Computed values

ScIrGa (space group P-62m) | r2SCAN meta-GGA | bandgap calculated with spin–orbit coupling (SOC): 0.00 eV
non-crystalline Si₄₅C₅₅ (ρ = 2.660 g/cm³) | r²SCAN+rVV10 (remark: a learned potential made the glass; the glass is under strong stress) | Cahill minimum lattice thermal conductivity at room temperature: 1.6 W/m-K | Cahill–Pohl κ_min(T → ∞): 2.5 W/m-K | longitudinal sound velocity: 10.3 km/s | shear wave velocity: 6.65 km/s
1L-WSSe (Se side down)/ZrN(100) interface | r²SCAN+rVV10 with HSE06 band edges (remark: this method failed a lab check: a barrier's change between two contacts, against spectra) | Ec − EF at the interface: 0.288 eV | EF − Ev at the interface: 1.642 eV
Sc3ZrH4S2 (space group P3m1) | DFT (PBEsol) | cell volume per atom: 12.1 Å^3/atom
Mo₂AsTe₄ (space group P3̄m1, #164), temperature: 300 | Boltzmann equation in r²SCAN+rVV10 | isotropically averaged lattice contribution to the thermal conductivity at room temperature (vdW-corrected r2SCAN): 19.2 W/m-K | lattice thermal conductivity along the least conductive direction at room temperature (BTE, r2SCAN): 1.00 W/m-K | lattice thermal conductivity anisotropy ratio κ_max/κ_min at room temperature (BTE, r2SCAN): 28.19 | average relative linewidth ⟨Γ/ω⟩ at room temperature from the r2SCAN phonon Boltzmann equation: 0.39 % | relative coherence contribution to the lattice thermal conductivity at room temperature (BTE, r2SCAN): 0.34 %
non-crystalline Ge₃₀As₂₀Sb₂₀Te₃₀ | r²SCAN with HSE06's shift (remark: a learned potential made the glass; this method failed a lab check: Tauc gap, between like materials) | computed optical band gap Eg from the Tauc plot: 0.378 eV
Ba₂MoN₃ (space group P1̄, #2) | r²SCAN shifted to the HSE06 gap | computed absorption onset relative to the band gap: 0.12 eV | direct absorption edge (α = 10 μm⁻¹): 2.31 eV | direct absorption coefficient at 589 nm: 8.0 per μm | theoretical maximum power conversion efficiency of a 0.5 μm thick solar cell from direct absorption: 29.1 %
V₂Cr₂C₃ (space group Cmcm, #63) | r2SCAN meta-GGA | formation energy with respect to competing phases: 94 meV atom⁻¹ | cohesive energy of the solid: 5.85 eV atom⁻¹ | electronic density of states at the Fermi level N(EF): 0.51 per eV per atom